First-principles data

GGA-PBEsol predicts that tetragonal PbSnZn$_{2}$Te$_{4}$ (space group I$\bar{4}$) has a conventional cell volume (Z = 2) of 560.0 Å³.
GGA-PBEsol gives MgZn4S5 (space group I-4m2) a unit-cell volume of 396.9 Å³ and a number of atoms in the cell of 20.
r2SCAN meta-GGA predicts that Mg₃₀ZnNbO₃₂ (space group P4/mmm) has a unit-cell volume of 603.5 Å³ and a number of atoms in the cell of 64.
rigid-ion Morse (force field) gives orthorhombic tridymite (SiO2) (space group C2221) a unit cell volume (Z = 8) of 364.9 Å³ and a volume per atom of 15.21 Å³.